Simulation summary

GaTiO₂(AsO₄) [P-1, triclinic]
functional: r²SCAN+rVV10
crystal density: 4.69 g/cm³
decomposition energy ΔE_d (compound minus competing phases): 72 meV/atom
cohesive energy E_c: 5.31 eV per atom

LaSbSe [Pnma, orthorhombic]
functional: r²SCAN+rVV10
crystal density: 6.57 g/cm³
cohesive energy E_c: 4.88 eV per atom

Ho₂(SO₄)₃ [Pbcn, orthorhombic]
functional: r2SCAN meta-GGA
crystal density: 3.76 g/cm³
decomposition energy ΔE_d (compound minus competing phases): -232 meV/atom
lab value: Ho2(SO4)3 (phase not stated): density = 3.83 g/cm³ (296 K, sample not very pure, pycnometry)

CeAgPb [P6₃mc, hexagonal]
functional: r2SCAN meta-GGA
crystal density: 9.41 g/cm³

NiAs-type platinum monobismuthide
functional: r2SCAN meta-GGA
crystal density: 14.58 g/cm³
decomposition energy ΔE_d (compound minus competing phases): -54 meV/atom
cohesive energy E_c: 4.26 eV per atom
electronic density of states at the Fermi level N(E_F): 0.44 per eV per atom

AgSc(CO₃)₂ [C2/c, monoclinic]
functional: r2SCAN meta-GGA
crystal density: 4.10 g/cm³

a-(TiO₂)₀.₆₇₅(Al₂O₃)₀.₂₀₅(Nb₂O₅)₀.₁₁₉
functional: r²SCAN+rVV10
remark: a learned potential made the glass
volumetric mass density: 3.91 g/cm³

Ca₂SF₂ [I4/mmm, tetragonal]
functional: r2SCAN meta-GGA
crystal density: 3.016 g/cm³
average nearest-neighbour interatomic distance: 2.459 angstrom
average distance from S to its 20 nearest neighbors: 3.394 angstrom

amorphous Pb46Bi39W15 oxide
functional: r²SCAN+rVV10
remark: a learned potential made the glass
volumetric mass density: 8.24 g/cm³

CuAl₃As₂Se₂ [P-4m2, tetragonal]
functional: r2SCAN meta-GGA
crystal density: 4.22 g/cm³
decomposition energy ΔE_d (compound minus competing phases): 10 meV/atom
cohesive energy E_c: 3.86 eV per atom

a-(TiO₂)₀.₄₉₆(Bi₂O₃)₀.₂₃₃(Ta₂O₅)₀.₁₈(La₂O₃)₀.₀₉
functional: r²SCAN+rVV10
remark: a learned potential made the glass
mass per unit volume: 7.056 g/cm³
elastic modulus (E): 90.053 GPa
mean number of nearest neighbours around a cation: 5.877
mean bond length ⟨d⟩: 2.154 angstrom
formation energy: -2.794 eV per atom

amorphous Zr23Si21Te56 oxide
functional: r²SCAN+rVV10
remark: a learned potential made the glass
mass per unit volume: 4.879 g/cm³
elastic modulus (E): 63.272 GPa
mean number of nearest neighbours around a cation: 4.537
mean bond length ⟨d⟩: 1.946 angstrom
formation energy: -2.064 eV per atom

TaTe₂ (tantalum(IV) telluride) [R-3c, rhombohedral]
functional: optB86b-vdW
crystal density: 8.58 g/cm³
decomposition energy ΔE_d (compound minus competing phases): 57 meV/atom
electronic density of states at the Fermi level N(E_F): 0.59 per eV per atom
lab value: TaTe2 (phase not stated): density = 9.4 g/cm³ (monoclinic)

a-(HfO₂)₀.₈₅₇(Nb₂O₅)₀.₁₄₃
functional: r²SCAN+rVV10
remark: a learned potential made the glass
volumetric mass density: 8.28 g/cm³

InS [I4/mcm]
functional: r2SCAN meta-GGA
crystal density: 4.76 g/cm³
decomposition energy ΔE_d (compound minus competing phases): 132 meV/atom
cohesive energy E_c: 3.25 eV per atom
lab value: InS (Pnnm): density = 5.18 g/cm³

GaGeSe [R-3m]
functional: r²SCAN+D4
crystal density: 5.07 g/cm³
decomposition energy ΔE_d (compound minus competing phases): 8 meV/atom

KBaBi [F-43m, cubic]
functional: r2SCAN meta-GGA
crystal density: 4.36 g/cm³
decomposition energy ΔE_d (compound minus competing phases): 45 meV/atom
cohesive energy E_c: 2.61 eV per atom

Sr₂Bi₂Se₅ [Pnma, orthorhombic]
functional: r²SCAN+rVV10
crystal density: 6.21 g/cm³
decomposition energy ΔE_d (compound minus competing phases): 35 meV/atom
cohesive energy E_c: 3.77 eV per atom

LiTiRhSn [F-43m, cubic]
functional: r2SCAN meta-GGA
crystal density: 7.473 g/cm³
average nearest-neighbour interatomic distance: 2.712 angstrom
a: 6.263 angstrom
Sn-site bond length averaged over the 8 nearest neighbours: 2.712 angstrom

Sr₃MgIn [Cmcm, orthorhombic]
functional: r²SCAN+rVV10
crystal density: 3.50 g/cm³
decomposition energy ΔE_d (compound minus competing phases): 45 meV/atom
cohesive energy E_c: 2.32 eV per atom
electronic density of states at the Fermi level N(E_F): 0.66 per eV per atom

Fe6Al2B [P-62m]
functional: r2SCAN meta-GGA
crystal density: 6.40 g/cm³
decomposition energy ΔE_d (compound minus competing phases): 64 meV/atom
cohesive energy E_c: 4.76 eV per atom
electronic density of states at the Fermi level N(E_F): 0.60 per eV per atom

Ti₃WN₆ [Fdd2, orthorhombic]
functional: r2SCAN meta-GGA
crystal density: 6.20 g/cm³
cohesive energy E_c: 6.22 eV per atom
electronic density of states at the Fermi level N(E_F): 0.05 per eV per atom

Cu₃AsSe₂S₂ [Cmm2, orthorhombic], 1 + 1 superlattice
functional: r2SCAN meta-GGA
crystal density: 5.121 g/cm³
average nearest-neighbour interatomic distance: 2.304 angstrom
a: 7.577 angstrom
lattice constant b: 7.694 angstrom
length of lattice vector c: 5.425 angstrom
average distance from S to its 4 nearest neighbors: 2.282 angstrom

a-(SnO₂)₀.₅₄₅(ZnO)₀.₄₀₈(Ga₂O₃)₀.₀₄₇
functional: r²SCAN+rVV10
remark: a learned potential made the glass
mass per unit volume: 6.235 g/cm³
elastic modulus (E): 117.451 GPa
mean number of nearest neighbours around a cation: 5.197
mean bond length ⟨d⟩: 2.034 angstrom
formation energy: -1.730 eV per atom

NiPtCuAl [F-43m, cubic]
functional: r2SCAN meta-GGA
remark: elastically unstable
crystal density: 11.3 g/cm³

La₄Au₂O₉ [P-42₁c, tetragonal]
functional: r2SCAN meta-GGA
crystal density: 7.68 g/cm³
decomposition energy ΔE_d (compound minus competing phases): 41 meV/atom
cohesive energy E_c: 5.81 eV per atom

a-Ge₃₃As₆Te₆₁
functional: a learned potential
density (d): 5.307 g/cm³
atomic number density ρ_0: 30.065 atoms/nm³
⟨CN⟩: 2.832

Ag₁₄In₆Ga₇RhO₂₈ [P-3, trigonal]
functional: r²SCANh
crystal density: 7.34 g/cm³

LaMgCu₂ [P6₃/mmc, hexagonal]
functional: r2SCAN meta-GGA
crystal density: 5.78 g/cm³

HgPbZn₈Se₆Te₄ [C2, monoclinic]
functional: HSE06 hybrid DFT
crystal density: 5.811 g/cm³
average nearest-neighbour interatomic distance: 2.558 angstrom
a: 5.983 angstrom
lattice constant b: 30.60 angstrom
length of lattice vector c: 5.980 angstrom
lattice parameter β (conventional cell): 91.03 °

Cu3Sn2Pb [R32]
functional: r2SCAN meta-GGA
crystal density: 9.102 g/cm³
average nearest-neighbour interatomic distance: 2.602 angstrom
a: 7.262 angstrom
length of lattice vector c: 15.22 angstrom
Cu-site bond length averaged over the 8 nearest neighbours: 2.685 angstrom

La₂TiPt₄Sn₃ [P-4m2, tetragonal]
functional: r2SCAN meta-GGA
crystal density: 10.9 g/cm³